DFT results

## Sr2PdH4 (Pnma)
r²SCAN results
valence-band separation Ev1 − Ev2: 0.08 eV

## KTl2In3Br6 (C2/m)
r2SCAN+rVV10 results
valence-band separation Ev1 − Ev2: 0.03 eV

## Ba2SrCaSe4 (P2/m)
r2SCAN+rVV10 results
valence-band separation Ev1 − Ev2: 0.00 eV

## ilmenite-type potassium metaantimonate
r²SCAN results
valence-band separation Ev1 − Ev2: 0.00 eV

## YSb5O12 (R-3m)
r²SCAN results
valence-band separation Ev1 − Ev2: 0.05 eV

## maximum microcline (KAlSi3O8)
r²SCAN results
valence-band separation Ev1 − Ev2: 0.08 eV

## KSrI2Br (Cmcm)
r2SCAN+rVV10 results
valence-band separation Ev1 − Ev2: 0.10 eV

## ordered RbI0.5Br1.5 (P42/nmc)
r2SCAN+rVV10 results
valence-band separation Ev1 − Ev2: 0.00 eV

## Na4V2O7 (C2/m)
r²SCAN results
valence-band separation Ev1 − Ev2: 0.04 eV

## NaCdAlCl6 (P312)
r2SCAN+rVV10 results
valence-band separation Ev1 − Ev2: 0.00 eV

## CuAlZrS4 (Imma)
r²SCAN results
valence-band separation Ev1 − Ev2: 0.00 eV

## IrSF (R3m)
r2SCAN+rVV10 results
valence-band separation Ev1 − Ev2: 1.96 eV

## MgBeTe2 (Pmn21)
r2SCAN+rVV10 results
valence-band separation Ev1 − Ev2: 0.12 eV

## C10H10FN2O2V (C2/c)
r2SCAN+rVV10 results
valence-band separation Ev1 − Ev2: 0.00 eV

## C20H16N4O16Pr2 (P-1)
r2SCAN+rVV10 results
valence-band separation Ev1 − Ev2: 0.00 eV

## LiBi3O4I2 (Amm2)
r²SCAN results
valence-band separation Ev1 − Ev2: 0.17 eV